[r2SCAN] P_N at the Pt(001)/GaN(0001) interface, impurity sheet density 1.42×10¹⁴ cm⁻² (remark: a lone dopant may differ; an idealized interface; this method failed its lab check on Si and Ge): segregation energy (from the interior of GaN) = -1.76 eV
[r2SCAN] La2PdPt4Al3 (P-4m2): formation energy = -1.10 eV/atom
[r2SCAN+rVV10] ordered MoSe0.5S1.5 (P-6m2), 600 K: cubic forces at classical thermal displacements percent of harmonic = 16, four phonon percent of heat carrying phonons scattering = 4, tunnelling percent of conductivity = 0.00
[r2SCAN with HSE06 band edges] Sr2NdTaO6 (P21/c), F on O's site, site 4e at 0.18 0.04 0.27, in the growth that favours it most (remark: further charges may be stable): formation energy with Fermi level in mid gap = -0.76 eV
[r2SCAN with HSE06 band edges] Lu2WO6 (P212121), Cl on O's site, site 4a at 0.18 0.64 0.82: zero phonon line (hole capture at charge 0) = 3.92 eV, relaxation energy (hole capture at charge 0) = 0.97 eV, mean phonon energy (hole capture at charge 0) = 75 meV, lower bound on the Huang Rhys factor (hole capture at charge 0) = 12.9, classical barrier to nonradiative capture (hole capture at charge 0) = 2.25 eV, emission peak if radiative (hole capture at charge 0) = 2.95 eV
[r2SCAN+rVV10] Sr3GeS4 (Pmn21): electron density of states mass = 1.3 m_e, effective density of conduction states at 300 K = 3.9e+19 per cm³, distance to the next conduction band = 0.00 eV, hole mass = 0.68 m_e, hole density of states mass = 1.2 m_e, effective density of valence states at 300 K = 3.3e+19 per cm³
[HSE06] LaYCu2O2S2 (P4mm): theoretical least direct gap = 2.66 eV, theoretical band gap with spin-orbit coupling = 2.65 eV
[Boltzmann equation in r2SCAN] YV3O9 (P21/m): share of the lattice thermal conductivity that is tunnelling between modes at 300 K by the Boltzmann equation in r2SCAN = 24.23 %, ratio of the lattice thermal conductivity in r2SCAN at 300 K in the best direction to that in the worst = 1.86, lattice thermal conductivity in r2SCAN at 300 K in the worst direction = 1.41 W/(m K), mean width of the phonons, as a share of their frequency, in r2SCAN at 300 K = 3.2 %, mean lattice thermal conductivity at 300 K by the Boltzmann equation in r2SCAN = 2.19 W/(m K)
[r2SCAN] SrPtGa (Pnma): resistivity times mean free path along worst axis = 17.1 ×10⁻¹⁶ Ω m²
[r2SCAN+rVV10] PbGa2NpCl8 (P2/m): theoretical least direct gap = 1.14 eV
[PBEsol] Rb2PdF2Br2 (Pmm2): shear modulus (Hill average) = 7.79 GPa, Young's modulus (Hill average) = 19.93 GPa, Poisson's ratio (Hill average) = 0.278, longitudinal speed of sound in a polycrystal = 2.469 km/s, transverse speed of sound in a polycrystal = 1.368 km/s
[r2SCAN] CaPb2Te3 (Immm): bulk modulus = 42 GPa
[r2SCAN] Hf4Co2Ga5 (P2/m): volume = 16.8 Å³/atom
[r2SCAN] YMg2Cu9 (P63/mmc): elastic constant (C11) = 176 GPa, elastic constant (C12) = 82.6 GPa, elastic constant (C13) = 76.8 GPa, elastic constant (C33) = 190 GPa, elastic constant (C44) = 42.5 GPa
[r2SCAN+U] SrMnF5 (C2/c): hole mass (along c) = 1.5 m_e, hole mass (along b) = 7.8 m_e
[r2SCAN+rVV10] InTeSe (P21/c): elastic constant (C44) = 18.8 GPa, elastic constant (C55) = 7.5 GPa, elastic constant (C66) = 20.7 GPa, elastic constant (C15) = 1.7 GPa, elastic constant (C25) = 2.0 GPa, elastic constant (C35) = -5.3 GPa